Calculated properties

When AlCu$_{2}$GaO$_{4}$ (space group P$\bar{3}$m1, trigonal) is calculated with PBEsol, with HSE06's band energies, the acoustic phonon contribution to electron resistivity (to the nearest 5%) is 10 %, the τ$_{m}$ (electrons) is 67 fs, the μ$_{n}$ from full matrix elements, maximum over axes is 260 cm²/Vs, the magnitude of the Seebeck coefficient at an electron concentration of 10¹⁸ cm⁻³ in that model is 360 μV K⁻¹, the HSE06 electron DOS effective mass is 0.56 m0 and the basal-plane electron mobility (tetragonal, trigonal or hexagonal crystal) is 180 cm²/Vs.
When 2H-MoS$_{2}$ is calculated with PBEsol, with HSE06's band energies, the acoustic phonon contribution to electron resistivity (to the nearest 5%) is 25 %, the τ$_{m}$ (electrons) is 72 fs, the μ$_{n}$ from full matrix elements, maximum over axes is 300 cm²/Vs, the magnitude of the Seebeck coefficient at an electron concentration of 10¹⁸ cm⁻³ in that model is 530 μV K⁻¹, the HSE06 electron DOS effective mass is 2.34 m0 and the ρ$_{acoustic}$/ρ$_{total}$ for holes, to the nearest 5% is 70 %.